DFT results

W₀.₆₃Mo₀.₃₇ glass by DFT-r2SCAN (remark: a learned potential made the glass; some cells are partly ordered; this method failed its lab check) → thermal conductivity κ at 100 K 2.46 W/(m K), thermal conductivity κ at 150 K 3.52 W/(m K), thermal conductivity κ at 200 K 4.55 W/(m K), thermal conductivity κ at 250 K 5.59 W/(m K), thermal conductivity κ at 400 K 8.79 W/(m K), thermal conductivity κ at 500 K 11.0 W/(m K)
Ni₀.₃₄Zr₀.₂₅Ti₀.₂₄P₀.₁₇ glass by DFT-r2SCAN (remark: a learned potential made the glass; this method failed its lab check) → thermal conductivity κ at 100 K 1.62 W/(m K), thermal conductivity κ at 150 K 2.28 W/(m K), thermal conductivity κ at 200 K 2.90 W/(m K), thermal conductivity κ at 250 K 3.50 W/(m K), thermal conductivity κ at 400 K 5.31 W/(m K), thermal conductivity κ at 500 K 6.53 W/(m K)